Simulation summary

- Li₂CaMgC₄N₂ (Cm): DFT (r2SCAN) calculated density 2.20 g/cc, E_coh per atom 5.11 eV atom⁻¹
- Sc₆ZrGe (P6̄m2): DFT (r2SCAN) calculated density 3.96 g/cc, energy above the lowest-energy combination of other phases 192 meV atom⁻¹, E_coh per atom 4.33 eV atom⁻¹, density of states at the Fermi level 0.99 per eV per atom
- Cu₄TiS₄ (P4̄3m): r2SCAN+rVV10 calculated density 4.68 g/cc, energy above the lowest-energy combination of other phases 8 meV atom⁻¹, E_coh per atom 4.46 eV atom⁻¹
- SrAl2Ge2 (P-3m1): r2SCAN+rVV10 calculated density 4.16 g/cc, energy above the lowest-energy combination of other phases -128 meV atom⁻¹, E_coh per atom 4.00 eV atom⁻¹, density of states at the Fermi level 0.06 per eV per atom
- caesium silver antimony iodide double perovskite: r2SCAN+rVV10 calculated density 4.95 g/cc, energy above the lowest-energy combination of other phases 14 meV atom⁻¹, E_coh per atom 2.57 eV atom⁻¹
- Li₁₁Rh₇Pd₄Ga₂₂ (C2/m): DFT (r2SCAN) calculated density 7.54 g/cc, E_coh per atom 3.61 eV atom⁻¹, density of states at the Fermi level 0.341 per eV per atom
- TiRu (R-3m): DFT (PBEsol) calculated density 8.768 g/cc, ⟨dNN⟩ 2.635 Å, mean interatomic distance between ruthenium and its 8 nearest neighbouring atoms 2.636 Å
- FeOCl-type zirconium nitride iodide: r2SCAN+rVV10 calculated density 5.30 g/cc, energy above the lowest-energy combination of other phases -130 meV atom⁻¹, E_coh per atom 5.74 eV atom⁻¹ [expt.: density = 5.31 g/cm³ (FeOCl type, X-ray density, X-ray powder diffraction)]